Computed values

rocksalt AlN; r²SCAN; average linear thermal expansion coefficient at room temperature 6.420 ppm/°C; Grüneisen coefficient at a temperature of 300 K 1.693; C_p at room temperature 31.64 J/(mol K); third-law entropy at 298.15 K 19.662 J/(mol K) [experiment: AlN (P63mc): linear thermal expansion coefficient = 4.4 10⁻⁶/K (ceramic, >99.8% purity), standard entropy = 20.8 J/(mol K) (298 K); AlN (wurtzite, P63mc): heat capacity = 29.8 J/(mol K)]
NiSe5Y6 in C2/m, monoclinic; r²SCAN; convex hull distance ΔE_hull 0.0 meV/atom; cohesive energy 5.30 eV atom⁻¹; D(E_F) 0.28 per eV per atom; unrenormalized Sommerfeld coefficient γ_0 8.0 mJ/(mol K²); theoretical density 5.67 g/cc
FePtRhW in I-4m2, tetragonal; r²SCAN; convex hull distance ΔE_hull 34 meV/atom; cohesive energy 6.17 eV atom⁻¹; D(E_F) 0.41 per eV per atom; unrenormalized Sommerfeld coefficient γ_0 3.88 mJ/(mol K²); theoretical density 15.83 g/cc; formation enthalpy with spin-orbit coupling -0.229 eV atom⁻¹
CrRhV4 in Cmmm, orthorhombic; r²SCAN; convex hull distance ΔE_hull 48 meV/atom; cohesive energy 4.81 eV atom⁻¹; D(E_F) 0.57 per eV per atom; unrenormalized Sommerfeld coefficient γ_0 8.10 mJ/(mol K²); theoretical density 7.65 g/cc
OsGa3 in P42/mnm; r²SCAN; isochoric molar heat capacity at 50 K 30.0 J/(mol K); isochoric molar heat capacity at 100 K 64.4 J/(mol K); isochoric molar heat capacity at 200 K 87.6 J/(mol K); isochoric molar heat capacity at 298 K 94.0 J/(mol K); isochoric molar heat capacity at 600 K 98.4 J/(mol K); isochoric molar heat capacity at 1000 K 99.2 J/(mol K)
BaNiO5PdY in P4mm, tetragonal, pressurized to 2.5 GPa; PBEsol+DMFT; electronic heat capacity coefficient 15.804 mJ/(mol K²)
Au3Pd3Ti2 in R32, rhombohedral; r²SCAN; convex hull distance ΔE_hull 71 meV/atom; cohesive energy 4.45 eV atom⁻¹; D(E_F) 0.41 per eV per atom; unrenormalized Sommerfeld coefficient γ_0 7.68 mJ/(mol K²); theoretical density 12.91 g/cc; formation enthalpy with spin-orbit coupling -0.474 eV atom⁻¹
Zr2Ni2Au in P4/mbm; r²SCAN; convex hull distance ΔE_hull 0.0 meV/atom; cohesive energy 5.39 eV atom⁻¹; D(E_F) 0.55 per eV per atom; unrenormalized Sommerfeld coefficient γ_0 6.50 mJ/(mol K²); theoretical density 10.16 g/cc; formation enthalpy with spin-orbit coupling -0.585 eV atom⁻¹